DFT results

La₂Pd₃ZnAl₄ in P-4m2, No. 115 by DFT-r2SCAN → states at the Fermi level per eV per atom of its element (La 5d) 1.26, states at the Fermi level per eV per atom of its element (La 4f) 0.10, states at the Fermi level per eV per atom of its element (Pd 4d) 0.25, states at the Fermi level per eV per atom of its element (Zn 3d) 0.019, states at the Fermi level per eV per atom of its element (Al 3p) 0.84